Cu3 K2 Na1 P2 (space group R3̄m, no. 166) | DFT-r2SCAN | volume of the conventional unit cell (hexagonal axes) 534.7 Å³ | number of atoms in the cell 24 | volume per atom 22.28 Å³
P1 Ti1 (space group P6̄m2, no. 187) | MACE-MPA-0 (machine-learned potential) | volume of the conventional unit cell 31.09 Å³ | number of atoms in the cell 2 | volume per atom 15.54 Å³
Ac2 S2 Te1 (space group P3̄m1, no. 164) | r2SCAN+D4 | volume of the conventional unit cell 166.2 Å³ | number of atoms in the cell 5
K2 Mg1 Te4 Ti1 (space group I4̄2m, no. 121) | DFT-HSE06 | volume of the conventional unit cell 548.1 Å³ | number of formula units Z 2
Na2 O1 (space group Pn3̄m, no. 224) | revPBE | volume of the conventional unit cell 132.8 Å³ | number of formula units Z 2
C₆H₆INO (space group P2₁, no. 4) | HSE06+D3 | volume of the conventional unit cell 351.5 Å³ | number of formula units Z 2
O11 Sb1 Sc1 Ti4 (space group Cm, no. 8) | DFT-r2SCAN | volume of the conventional unit cell (34 atoms) 407.7 Å³ | volume per atom 11.99 Å³
C₁₉H₁₂INO (space group P2₁, no. 4) | r2SCAN+rVV10 | volume of the conventional unit cell 741.9 Å³ | number of atoms in the cell 68
Ru2 Sb1 Ta1 (space group I4/mmm, no. 139) | DFT-PBEsol | volume of the conventional unit cell 126.0 Å³ | number of formula units Z 2
Ca1 Co4 Mg1 O8 (space group Amm2, no. 38) | PET-OMat-S (machine-learned potential) | volume of the conventional unit cell 259.6 Å³ | number of formula units Z 2
P1 S1 Zr1 (space group P4/nmm, no. 129) | DFT-r2SCAN | volume of the conventional unit cell (6 atoms) 102.2 Å³
Fe1 Ge3 K2 Se8 (space group P2₁, no. 4) | DFT-r2SCAN | volume of the conventional unit cell 1657 Å³ | number of atoms in the cell 56 | volume per atom 29.59 Å³